Calculated properties

Within r2SCAN+U, the gallium aluminum chromium oxide Ga$_2$AlCrO$_6$ in R3 is found to have a net moment per formula unit of 0.00 μB.
Within r2SCAN, CK$_3$MnO$_3$Sb in P2$_1$ is found to have a net moment per formula unit of 0.00 μB.
TaNbO5 in Cm was studied in r2SCAN+rVV10, where its net moment per formula unit equals 0.00 μB.
La4TiO4Se4 in C2/m was studied in HSE06, where its net moment per formula unit equals 0.00 μB.
Within r2SCAN+rVV10, TlV2Te4 in C2/m (remark: the magnetic order is undecided) is found to have a net moment per formula unit of 0.00 μB.
Within PBE, the calcium magnesium silicide CaMgSi in P4/nmm is found to have a net moment per formula unit of 0.00 μB.
Within r2SCAN+rVV10, the rhenium chloride ReCl$_4$ in Fdd2 is found to have a net moment per formula unit of 0.00 μB.
Within vdW-DF-cx, the Ba-Rh-Ag compound Ba$_2$RhAg in P6$_3$/mmc is found to have a net moment per formula unit of 0.00 μB.
S$_2$Se$_2$VZr in P$\bar{6}$m2 was studied in rVV10 (remark: another spin order may be lower), where its net moment per formula unit equals 1.06 μB.
Within r2SCAN+U, the copper nickel manganese oxide CuNiMnO$_4$ in P4$_1$22 is found to have a net moment per formula unit of 4.00 μB.
Within r2SCAN+rVV10, the Sc-Mg-Ag compound Sc$_2$Mg$_2$Ag in I4/mmm is found to have a net moment per formula unit of 0.00 μB.
the Cr-Co-Zn compound Cr$_3$Co$_4$Zn in R$\bar{3}$m was studied in r2SCAN (remark: another spin order may be lower), where its net moment per formula unit equals 8.16 μB.